Crystal  Symmetry  Method  Vibrational entropy S_vib at T = 50 K [J/(mol K)]  Vibrational entropy S_vib at T = 100 K [J/(mol K)]  Vibrational entropy S_vib at T = 200 K [J/(mol K)]  Vibrational entropy S_vib at T = 298 K [J/(mol K)]  Vibrational entropy S_vib at T = 600 K [J/(mol K)]  Vibrational entropy S_vib at T = 1000 K [J/(mol K)]
barium tin sulfide (BaSn2S3)  No. 11  r2SCAN+rVV10  36.6  92.4  175.2  230.4  332.4  408.0
ordered GeSe0.5S0.5  No. 26  r2SCAN+rVV10  10.0  27.2  54.4  72.6  106.4  131.6